Calculated properties

With BLYP, we obtain for In3GaSbAs3 in R3m a unit cell volume (hexagonal axes) of 766.1 Å³ and a number of atoms in the cell of 24.
With MS-PBEl, we obtain for ZnBaSi in #194 a volume of the unit cell (6 atoms) of 163.2 Å³.